HSE06 predicts that GaO₃Sc in P6₃cm, hexagonal has a computed smallest direct gap of 5.10 eV and a computed energy gap including spin-orbit interaction of 4.99 eV. HSE06 gives GeO₉Rb₂Si₃ in P6₃/m, hexagonal a computed smallest direct gap of 6.63 eV and a computed energy gap including spin-orbit interaction of 6.27 eV. HSE06 predicts that OsSTe in P2₁3, cubic has a computed smallest direct gap of 1.09 eV. HSE06 gives Br₂Cs₂F₄Sn in I4/mmm, tetragonal a computed smallest direct gap of 4.85 eV, a computed energy gap including spin-orbit interaction of 4.73 eV and a computed SOC-corrected minimum direct gap of 4.73 eV. HSE06 predicts that Fr₂MnS₄V in C2/c, monoclinic has a computed smallest direct gap of 2.26 eV and a computed energy gap including spin-orbit interaction of 1.95 eV. r²SCAN+U predicts that Ag₃Br₇Pu in Cm, monoclinic has a computed smallest direct gap of 0.51 eV and a computed energy gap including spin-orbit interaction of 0.49 eV. HSE06 predicts that CsBaZnF6 in Imma has a computed smallest direct gap of 1.65 eV. HSE06 predicts that BrH₂I in Cm, monoclinic has a computed smallest direct gap of 5.16 eV, a computed energy gap including spin-orbit interaction of 4.50 eV and a computed SOC-corrected minimum direct gap of 4.97 eV. HSE06 predicts that Cu2ZnSiSe2S2 in C2 has a computed smallest direct gap of 2.06 eV and a computed energy gap including spin-orbit interaction of 2.05 eV. r²SCANh predicts that N₂O₁₁Sr₂Ti₆ in C2/m, monoclinic has a computed smallest direct gap of 2.80 eV, a computed energy gap including spin-orbit interaction of 2.75 eV, a density ρ of 4.29 g/cc and an energy relative to competing phases of 37 meV per atom. r²SCAN+rVV10 predicts that Fr2NaLaAt6 in Fm-3m has a computed smallest direct gap of 3.23 eV, a computed energy gap including spin-orbit interaction of 2.60 eV and a computed SOC-corrected minimum direct gap of 2.60 eV. HSE06 predicts that NiTiSnSe3 in P21/m has a computed smallest direct gap of 0.26 eV, a computed energy gap including spin-orbit interaction of 0.21 eV and a computed SOC-corrected minimum direct gap of 0.25 eV.